LaRhPN (space group P4/nmm, No. 129) was studied in r²SCAN, where its average interband ε₂ between 800 and 2500 nm equals 14.
LaPd5Sn2 (space group Immm) was studied in r²SCAN, where its average interband ε₂ between 800 and 2500 nm equals 39.
Within r²SCAN, Ba2RhIrGa6 (space group C2/m, No. 12) is found to have an average interband ε₂ between 800 and 2500 nm of 23.
La3Ir2Ge3 (space group Cmcm, No. 63) was studied in r²SCAN, where its average interband ε₂ between 800 and 2500 nm equals 31.
Within r²SCAN, AgAu5Zn3 (space group P6_3/mcm, No. 193) is found to have an average interband ε₂ between 800 and 2500 nm of 19.
RhPd6Au (space group P4/mmm, No. 123) was studied in r²SCAN, where its average interband ε₂ between 800 and 2500 nm equals 64.
Within r²SCAN, Rh3Ge (space group I4/mcm, No. 140) is found to have an average interband ε₂ between 800 and 2500 nm of 60.
Within r²SCAN, Y2TaC2 (space group C2/c, No. 15) is found to have an average interband ε₂ between 800 and 2500 nm of 22.